r²SCAN predicts that tetragonal Nb8Zn (I4/mmm) has a distance to the convex hull of 38 meV per atom, a cohesive energy of the solid of 5.88 eV per atom, a D(E_F) of 0.95 per eV per atom, an unrenormalized Sommerfeld coefficient γ_0 of 20.16 mJ/(mol K²) and a ρ of 8.46 g/cc.